BaSrRh2O6 in P3m1
functional: mBEEF
unit cell volume: 143.1 Å³
number of formula units Z: 1